crystal	space group	system	functional	result
MnNi9Cu2	P4/mmm	-	r2SCAN meta-GGA	Js 0.80 T; spin polarisation P(EF) -53 %
perovskite lanthanum scandate	-	La-on-Sc antisite defect, in the growth regime where the defect forms most readily	r²SCAN with HSE06 band edges	defect formation energy with EF halfway between the VBM and CBM 1.77 eV